Calculated properties

triclinic C8H8O2 (P-1) by r2SCAN+rVV10 => volume of the conventional unit cell (Z = 2) 318.2 Å³, volume per atom 8.840 Å³
K9V2P4F5 (I4mm) by r2SCAN => volume of the conventional unit cell (Z = 2) 1024 Å³
orthorhombic CuPdO2 (Pmmm) by r2SCAN => volume of the conventional unit cell 46.68 Å³, number of formula units Z 1
Hf2ReCu (Fm-3m) by r2SCAN => volume of the conventional unit cell (Z = 4) 274.4 Å³
monoclinic Ca2Mg3Pd2 (C2/m) by r2SCAN => volume of the conventional unit cell 319.0 Å³, number of formula units Z 2
Zn2VAsO7 (Cm) by PBEsol => volume of the conventional unit cell 263.5 Å³, number of atoms in the cell 22
IrS2 (P42/mnm) by r2SCAN => volume of the conventional unit cell (6 atoms) 105.5 Å³
monoclinic Mg6S2Te3Se (Cm) by PET-MAD-S 1.6 (machine-learned potential) => volume of the conventional unit cell 683.4 Å³, number of atoms in the cell 24
rhombohedral MgCrPCl (R3m) by PBE+D3(BJ) => volume of the conventional unit cell (hexagonal axes) 224.5 Å³, number of formula units Z 3, volume per atom 18.71 Å³
orthorhombic VWCu2 (Cmmm) by r2SCAN => volume of the conventional unit cell (8 atoms) 104.6 Å³
BaCaZr2O6 (P4/mmm) by SevenNet-l3i5 (machine-learned potential) => volume of the conventional unit cell 149.1 Å³, number of formula units Z 1
AgCoF6 (P-1) by B3LYP => volume of the conventional unit cell 118.7 Å³, number of formula units Z 1, volume per atom 14.84 Å³
trigonal YAl2Ge2 (P-3m1) by PBE => volume of the conventional unit cell 105.2 Å³, number of atoms in the cell 5, volume per atom 21.03 Å³
trigonal ordered Cd0.2Zn0.8S (P3m1) by r2SCAN => volume of the conventional unit cell (20 atoms) 413.1 Å³
Zr3NbMg2C2 (P3m1) by r2SCAN => volume of the conventional unit cell 146.5 Å³, number of atoms in the cell 8
trigonal PdSeS (P-3m1) by r2SCAN+rVV10 => volume of the conventional unit cell 112.1 Å³, number of atoms in the cell 6
monoclinic MgPt2Si2 (C2/m) by WC => volume of the conventional unit cell 166.1 Å³, number of formula units Z 2
15R-zinc sulphide by PBEsol => volume of the conventional unit cell (hexagonal axes, Z = 15) 576.7 Å³
hexagonal ScBN2 (P-6m2) by vdW-DF2 => volume of the conventional unit cell (Z = 1) 65.03 Å³
tetragonal Fe2PtNi (P4mm) by MACE-MPA-0 (machine-learned potential) => volume of the conventional unit cell (12 atoms) 154.9 Å³
hexagonal Zr4AsN2S (P-6m2) by r2SCAN => volume of the conventional unit cell (Z = 1) 123.2 Å³, volume per atom 15.40 Å³
rhombohedral Na2MgMn2O6 (R-3) by r2SCAN+U => volume of the conventional unit cell (hexagonal axes) 359.7 Å³, number of atoms in the cell 33
orthorhombic YScGa2 (Amm2) by r2SCAN => volume of the conventional unit cell 175.8 Å³, number of formula units Z 2
monoclinic PbGe2F6 (C2/m) by LDA => volume of the conventional unit cell (18 atoms) 280.7 Å³